compound; symmetry; method; result
orthorhombic Si2CN4; Aea2; GFN1-xTB (tight binding); cell volume (28 atoms) 400.9 Å³
rhombohedral Bi3FeMn5Sb3; R3; r2SCAN; "cell volume (hexagonal axes, 36 atoms) 809.3 Å³; volume per atom 22.48 Å³"
tetragonal AlKGe; P4/nmm; WC; "cell volume 151.0 Å³; number of formula units Z 2"
orthorhombic Cd2SnTe3; Pmn2_1; HSE06; cell volume (12 atoms) 472.8 Å³